DFT results

Compound	Symmetry	Theory	Unit cell volume (9 atoms) [Å³]	Volume per atom [Å³]
Ti3Se2S4	P3m1	r2SCAN+D4	183.9	20.43